Computed values

Compound & Space group & Functional & Result \\
\hline
HfMnSi & Pnma & r²SCAN & √⟨u²⟩ per Cartesian component for Hf at 0 K 0.029 Å; √⟨u²⟩ per Cartesian component for Mn at 0 K 0.039 Å; √⟨u²⟩ per Cartesian component for Si at 0 K 0.045 Å \\
NaI₃O₈ & P4̄ & r²SCAN & √⟨u²⟩ per Cartesian component for Na at 0 K 0.073 Å; √⟨u²⟩ per Cartesian component for I at 0 K 0.038 Å; √⟨u²⟩ per Cartesian component for O at 0 K 0.069 Å \\
TiNb₃O₆ & R3̄ & r2SCAN+U & √⟨u²⟩ per Cartesian component for Ti at 0 K 0.038 Å; √⟨u²⟩ per Cartesian component for Nb at 0 K 0.030 Å; √⟨u²⟩ per Cartesian component for O at 0 K 0.053 Å \\
Ca₂YSbO₆ & R3̄ & r²SCAN & √⟨u²⟩ per Cartesian component for Ca at 0 K 0.051 Å; √⟨u²⟩ per Cartesian component for Y at 0 K 0.034 Å; √⟨u²⟩ per Cartesian component for Sb at 0 K 0.028 Å; √⟨u²⟩ per Cartesian component for O at 0 K 0.059 Å \\